According to r²SCAN, Li3YCl6 in P-31m has a magnetic moment of 0.00 μB per formula unit.

According to r2SCAN+rVV10, Hf4Ge5Se5 in I4/mmm has a total magnetic moment of 0.00 μB/formula unit.

At the r²SCAN level, Ir2ScSi2 in Pbcm shows a magnetic moment per formula unit of 0.00 μB.

According to GGA-PBE, PrTiO2S in P4/mmm (remark: not the ground state) has a total magnetic moment of 2.48 μB per formula unit.

At the LDA level, TaTiVSnS8 in P2/m (remark: another spin order may be lower) shows a magnetic moment of 1.16 μB per formula unit.

According to r2SCAN+U, pyrochlore iron(III) fluoride has a magnetic moment of 0.00 μB/formula unit.

At the r2SCANh level, Al7TlLi8Rb16H48 in C2/m shows a magnetic moment of 0.00 μB per formula unit.

At the r2SCAN+rVV10 level, MgCs4P2 in R-3m shows a magnetic moment per formula unit of 0.00 μB.